| Formula | Symmetry | System | Method | Remark | Result |
|---|---|---|---|---|---|
| InGeTe$_{3}$ | P$\bar{3}$1m | Br at the Te position, in the growth limit that most favours this defect | r²SCAN+rVV10 with HSE06 band edges | further charges may be stable | midgap formation energy 0.35 eV |
| SrFeRhSi$_{2}$ | I$\bar{4}$m2 | - | DFT (r2SCAN) | metallic, and in good metals electrons carry most of the heat | Pugh's ductility index (B/G) 1.26; longitudinal speed of sound 5.33 km/s; transverse speed of sound 3.31 km/s; average elastic wave velocity v$_{m}$ 3.65 km/s; Debye temperature 417 K; κ$_{min}$ 0.98 W/(m·K) |
| Hf$_{4}$GaC$_{2}$ | Cmcm | - | DFT (r2SCAN) | metallic, and in good metals electrons carry most of the heat | Wiedemann–Franz electronic thermal conductivity at 300 K 22 W/(m·K); Pugh's ductility index (B/G) 1.49; longitudinal speed of sound 5.22 km/s; transverse speed of sound 3.10 km/s; average elastic wave velocity v$_{m}$ 3.44 km/s; Debye temperature 409 K; κ$_{min}$ 1.0 W/(m·K) |
| Li$_{3}$NiOF$_{3}$ | P4/mmm | - | r²SCAN+U | - | mean Bader effective charge Q$_{B}$ of Li 0.91 e; mean Bader effective charge Q$_{B}$ of Ni 1.32 e; mean Bader effective charge Q$_{B}$ of O -1.37 e; mean Bader effective charge Q$_{B}$ of F -0.89 e |
| Fe6SnGe | P4/mmm | - | r²SCAN+rVV10 | - | mean atomic volume 13.0 A^3/atom |
| ThGeSe (101) surface | I4/mmm | outermost layer half a plane of Ge, subsurface Se | DFT (r2SCAN) | - | surface energy σ 1.07 J m⁻² |
| TaCu$_{5}$ | P4/mmm | - | PET-OMat-S (machine-learned potential) | - | mean atomic volume 13.0 A^3/atom |
| FeNi$_{2}$Au | I4/mmm | - | DFT (r2SCAN) | - | mean atomic volume 12.7 A^3/atom |
| BaMg$_{4}$Ga$_{2}$ | Cmmm | - | DFT (r2SCAN) | - | Ba 5d partial density of states at the Fermi level per eV per Ba atom 0.64; Ga 4s partial density of states at the Fermi level per eV per Ga atom 0.060; Ga 4p partial density of states at the Fermi level per eV per Ga atom 0.72 |
| T2-MgAl2C2 | P-3m1 | holes | HSE06 + SOC | - | (S²σ/τ)_max at T = 300 K 21 ×10¹⁰ W/(m K² s); (S²σ/τ)_max at T = 600 K 41 ×10¹⁰ W/(m K² s); (S²σ/τ)_max at T = 900 K 60 ×10¹⁰ W/(m K² s) |
| Mg$_{5}$Au$_{4}$Zn$_{2}$ | C2/m | - | DFT (r2SCAN) | - | mean atomic volume 17.4 A^3/atom |
| Ba$_{4}$Sr$_{2}$Lu$_{3}$Bi$_{3}$O$_{18}$ | Cm | - | DD-r²SCANH with spin-orbit coupling | - | calculated band gap 4.19 eV |